Calculated properties

Bi-I | PBE | volume of the conventional unit cell (hexagonal axes) 220.2 Å³ | number of atoms in the cell 6
Sr5Bi2OSe (P4/mmm) | r²SCAN | conventional cell volume (9 atoms) 290.2 Å³ | volume per atom 32.24 Å³